According to r2SCAN meta-GGA, AsMgPSi (space group I212121) has a me* of 0.36 m_e.
According to r2SCAN meta-GGA, Ru2Ta3V (space group P4/mmm) has an ε′(633 nm) of 3.8 and an imaginary part of the dielectric function at 633 nm of 28.
In the lab, Se (P3121) shows a band gap of 1.8 eV (0 K). At the HSE06+D3(BJ) level, Se (space group P21) shows a calculated band-gap energy of 0.82 eV.
According to r2SCAN+rVV10, P-3m1 PtSe2(0001) on P-3m1 PtS2(0001) (remark: this method failed a lab check: work of separation) has an interfacial work of separation of 0.37 J/m2.
According to r2SCAN meta-GGA, In2Mg5Sn (space group Immm) has an elastic stiffness C11 of 81.1 GPa, an elastic stiffness C12 of 32.2 GPa, an elastic stiffness C13 of 31.0 GPa, an elastic stiffness C22 of 75.4 GPa, an elastic stiffness C23 of 32.2 GPa and an elastic stiffness C33 of 81.3 GPa.
According to CHGNet 0.3.0 (machine-learned potential), ScCr2AlO6 (space group R3) has an isotropic shear modulus μ (Hill approximation) of 72.62 GPa, an E_Hill of 190.6 GPa, an elastic modulus C11 of 277.2 GPa, an elastic modulus C12 of 135.9 GPa, an elastic modulus C13 of 118.7 GPa and an elastic modulus C33 of 230.1 GPa.
According to r2SCAN+rVV10, defect chalcopyrite CdIn2Te4 (space group I-4) has a lattice vibrational free energy at 50 K of 18 meV per atom, a lattice vibrational free energy at 100 K of 9 meV per atom, a lattice vibrational free energy at 200 K of -22 meV per atom, a lattice vibrational free energy at 298 K of -64 meV per atom, a lattice vibrational free energy at 600 K of -240 meV per atom and a lattice vibrational free energy at 1000 K of -532 meV per atom.
According to HSE06 + SOC, electrons as charge carriers in BrNO3 (space group P212121) has a Seebeck coefficient at 900 K and a carrier concentration of 1e+18 cm⁻³ of -782 μV/K, a Seebeck coefficient at 900 K and a carrier concentration of 1e+19 cm⁻³ of -584 μV/K, a Seebeck coefficient at 900 K and a carrier concentration of 1e+20 cm⁻³ of -386 μV/K and a Seebeck coefficient at 900 K and a carrier concentration of 1e+21 cm⁻³ of -193 μV/K.
According to r2SCAN meta-GGA, AuLa3Si3 (space group Imm2) has an elastic stiffness C11 of 122 GPa, an elastic stiffness C12 of 56.9 GPa, an elastic stiffness C13 of 53.0 GPa, an elastic stiffness C22 of 116 GPa, an elastic stiffness C23 of 43.6 GPa and an elastic stiffness C33 of 141 GPa.
According to HSE06 hybrid DFT, a vacancy–La defect pair (V_Al–La_Al) in alpha-Al2O3 (remark: La_Al–v_Al(+2) can rearrange into a lower defect; the host may rearrange around La_Al–v_Al(+2); La_Al–v_Al can rearrange into a lower defect) has a metastable ε(+/2+) − Ev of 1.19 eV and a metastable Ec − ε(+/2+) of 6.91 eV.
At the r2SCAN meta-GGA level, Pd6VZn5 (space group Cmmm) shows a Pd–Zn nearest-neighbor distance of 2.62 Å and a V–Pd nearest-neighbor distance of 2.67 Å.
According to r2SCAN+rVV10, LaPtSb (space group F-43m) has a volume of 26.3 Å^3/atom.
According to r2SCAN meta-GGA, In5IrZr (space group P4/mmm) has a σ_abs/V for a small spherical nanoparticle in water at λ = 400–700 nm of 14 μm²/μm³ and a σ_abs/V for a small spherical nanoparticle in water at λ = 700–1350 nm of 6.2 μm²/μm³.
In the lab, HKO (P21/m) shows a cohesive energy of 980.82 kJ/mol (enthalpy of atomisation at 298.15 K) and a density of 2.1 g/cm³ (specific gravity). At the r2SCAN meta-GGA level, HKO (space group Cmc21) shows a distance to the convex hull of 0.0 meV per atom, a cohesive energy of 3.45 eV per atom and a D_calc of 2.29 g cm⁻³.
According to r2SCAN+rVV10, IO3RbU (space group P21/m) has a ΔEf of -2.75 eV per atom.
At the r2SCAN meta-GGA level, a Pd-for-Co substitution in AsCoNi (space group F-43m) (1 out of 8) shows a D(E) averaged from about 0.4 eV below to about 0.4 eV above EF of 0.728 states/eV per atom.
According to r2SCAN+U+rVV10, Br2H6N2Ni (space group C2/m) has a bandgap pressure coefficient αP of -31.8 meV/GPa, a calculated ∂Eg/∂(ln V) of 0.70 eV, a calculated change in the smallest direct energy gap per unit volumetric strain of 0.58 eV, a slope of ln(magnetic moment) vs. ln(volume) of 0.03 and a modulus of hydrostatic compression of 22.0 GPa.
According to r2SCAN+U, MgNiO6Si2 (space group Pbca) has an average Bader charge of Mg of 1.77 e, an average Bader charge of Ni of 1.37 e, an average Bader charge of Si of 3.32 e and an average Bader charge of O of -1.63 e.
According to r2SCAN meta-GGA, dilute-limit Si incorporation in BNi2 (space group I4/mcm) (remark: it replaces B) has an enthalpy of solution at saturation of 0.67 eV and a solute relaxation volume of 7.5 Å³ per solute atom.
According to r2SCAN meta-GGA, La8Ti (space group I4/mmm) has a bulk modulus of 26 GPa.
According to r2SCAN meta-GGA, CaMgSe2 (space group P4/mmm) has a me* of 0.29 m_e.
At the r2SCAN meta-GGA level, AgAlNi2O4 (space group I-42m) (with the lattice vectors of AgZn2AlO4) (remark: doubtful: the run may have ended in a false, metastable or unconverged electronic or spin state; without LO-TO splitting) shows a highest phonon wavenumber at q = 0 (without LO–TO splitting) of 695 cm⁻¹.
According to HISS, HfScZr2 (space group Pnma) has a D(E) averaged from about 0.4 eV below to about 0.4 eV above EF of 0.586 states/eV per atom.
According to HSE06 hybrid DFT, a Si-for-B substitution in B10CaH4Li4O20 (space group Pnc2) (Wyckoff site 2b, x = 0.5, y = 0, z = 0.97) has an ε(−/+) − Ev of 4.64 eV and an Ec − ε(−/+) of 2.21 eV.
According to r2SCAN + SOC, chalcopyrite As2MgSn (remark: The undoped crystal's own electrons and holes change the coefficient by 10 μV/K or more up to 10¹⁸ per cm³ at 900 K, and the second set's often at heavier doping and lower temperature too. Those values hang on the gap, and on giving electrons and holes the same relaxation time. r2SCAN usually makes a gap too narrow. HSE06 gives these bands a gap of 1.25 eV) has a Seebeck coefficient at zero doping and 600 K with 1/τ(E) ∝ DOS(E) of -810 μV/K and a Seebeck coefficient at zero doping and 900 K with 1/τ(E) ∝ DOS(E) of -533 μV/K.
At the r2SCAN meta-GGA level, Zr5Pb3 on AlN(0001) shows an interfacial energy σ of 1.96 J/m2.
According to HSE06 hybrid DFT, ordered Hf0.5Zr1.5In (space group P-3m1) has a wavenumber of the lowest-lying optical phonon at the Brillouin zone centre (negative if imaginary) of 73.09 cm⁻¹.
At the a fit to the RPA's screening (on r2SCAN's bands) level, Rb3Y2(AsO4)3 (space group Ia-3d) shows an inverse screening length μ of 1.36 Å⁻¹.
At the r2SCAN meta-GGA level, Ac2HfN2Se2 (space group I4/mmm) shows a ΔEf of -2.08 eV per atom.
At the r2SCAN+rVV10 level, BiCoRh (space group P63/mmc) shows a ΔEf of 0.33 eV per atom.
At the r2SCAN+D3(BJ) level, S5SeTi2Zr (space group P3m1) shows a ΔEf of -1.62 eV per atom.
According to r2SCAN shifted to the HSE06 gap, Ba3AlN3 (space group P21/c) has a 589 nm refractive index along an indicatrix axis inclined at 16° to a of 2.75, a refractive index at 21° from [001] at a wavelength of 589 nm of 2.85 and an index of refraction for b-polarized light (589 nm) of 2.92.